Simulation summary

Calculations on the cobalt monosilicide (110) (P2₁3)/yttrium fluoride (010) (Pnma) interface with r2SCAN+rVV10 yield a shortest nearest-neighbour distance across the interface of 2.68 Å and an interfacial dipole of 0.405 eV. Calculations on Pm-3m BaNbO3(110) on Pnma LaFeO3(100) with r2SCAN+rVV10 yield a shortest nearest-neighbour distance across the interface of 1.97 Å. With r2SCAN+rVV10, we obtain for the PtCoO₂(0001) (R-3m)/dicalcium stannide (100) (Pnma) interface a shortest nearest-neighbour distance across the interface of 2.16 Å and an interfacial dipole of 5.84 eV. Calculations on the ditungsten boride (001) (I4/mcm)/molybdenum diselenide (0001) (P6₃/mmc) interface with r2SCAN+rVV10 yield a shortest nearest-neighbour distance across the interface of 2.53 Å and an interfacial dipole of 0.529 eV. With r2SCAN+rVV10, we obtain for the indium(101) (I4/mmm)/copper gallium oxide (11-20) (R-3m) interface a shortest nearest-neighbour distance across the interface of 2.34 Å and an interfacial dipole of 0.0524 eV. With r2SCAN+rVV10, we obtain for the PtSb(10-10) (P6₃/mmc)/sodium oxide (111) (Fm-3m) interface a shortest nearest-neighbour distance across the interface of 2.01 Å and an interfacial dipole of 2.21 eV. With r2SCAN+rVV10, we obtain for the Sr₂ZnN₂(001) (I4/mmm)/InGaSb₂(001) (P-4m2) [zincblende (100)] interface a shortest nearest-neighbour distance across the interface of 1.86 Å. Calculations on Fm-3m PaN(111) on P-6m2 InSe(0001) with r2SCAN+rVV10 yield a shortest nearest-neighbour distance across the interface of 2.80 Å and an interfacial dipole of -1.93 eV. Calculations on the TbHg(111) (Pm-3m)/Sr₃P₂O₈(0001) (R-3m) interface with r2SCAN+rVV10 yield a shortest nearest-neighbour distance across the interface of 2.64 Å and an interfacial dipole of 3.13 eV. Calculations on Pa-3 CuS2(100) on I-42m Cu2ZnGeSe4(001) with r2SCAN+rVV10 yield a shortest nearest-neighbour distance across the interface of 2.24 Å and an interfacial dipole of 0.35 eV. With r2SCAN+rVV10, we obtain for the titanium nitride (100) (Fm-3m)/antimony telluride (0001) (R-3m) interface a shortest nearest-neighbour distance across the interface of 3.06 Å and an interfacial dipole of -1.31 eV. With r2SCAN+rVV10, we obtain for the silica(101) (I-42d)/RuAl₂(111) (Fddd) interface a shortest nearest-neighbour distance across the interface of 1.88 Å and an interfacial dipole of -0.806 eV. Calculations on the Pt₂Ge₃(100) (Pnma)/aluminum nitride (10-10) (P6₃mc) interface with r2SCAN+rVV10 yield a shortest nearest-neighbour distance across the interface of 2.09 Å. Calculations on C2/m MnPS3(001) on Fd-3m C(100) with r2SCAN+rVV10 yield a shortest nearest-neighbour distance across the interface of 3.24 Å. Calculations on the molybdenum disilicide (110) (I4/mmm)/BaMg₂As₂(0001) (P-3m1) interface with r2SCAN+rVV10 yield a shortest nearest-neighbour distance across the interface of 2.58 Å and an interfacial dipole of 1.17 eV. Calculations on the Co₂MnGe(100) (Fm-3m)/copper aluminum oxide (01-12) (R-3m) interface with r2SCAN+rVV10 yield a shortest nearest-neighbour distance across the interface of 1.95 Å and an interfacial dipole of 0.24 eV.